Calculated properties

Boltzmann equation in PET-MAD, on a structure that the potential relaxed and DFT didn't gives Zn2SiO4 (Pnma) (temperature: 300) an average κL at room temperature (MLIP, BTE) of 2.42 W/m-K, a largest principal value of the lattice thermal conductivity tensor at room temperature (machine learning interatomic potential, phonon BTE) of 3.14 W/m-K, a lowest principal lattice thermal conductivity (LTC) at room temperature from a phonon BTE calculation with a machine learning potential (MLP) of 1.39 W/m-K, a κL,max/κL,min at room temperature (MLIP, BTE) of 2.27, a Tr(κL)/3 of the isotope-pure crystal at room temperature from the phonon Boltzmann equation with an ML interatomic potential of 2.45 W/m-K and a mode-averaged relative phonon linewidth ⟨Γ/ω⟩ (MLFF + BTE, 300 K) of 4.43 %.

Boltzmann equation in PET-MAD, on a structure that the potential relaxed and DFT didn't gives Li3TaO4 (C2/c) (temperature: 300) an average κL at room temperature (MLIP, BTE) of 3.34 W/m-K, a largest principal value of the lattice thermal conductivity tensor at room temperature (machine learning interatomic potential, phonon BTE) of 3.62 W/m-K, a lowest principal lattice thermal conductivity (LTC) at room temperature from a phonon BTE calculation with a machine learning potential (MLP) of 3.10 W/m-K, a κL,max/κL,min at room temperature (MLIP, BTE) of 1.17, a Tr(κL)/3 of the isotope-pure crystal at room temperature from the phonon Boltzmann equation with an ML interatomic potential of 3.35 W/m-K and a mode-averaged relative phonon linewidth ⟨Γ/ω⟩ (MLFF + BTE, 300 K) of 3.52 %.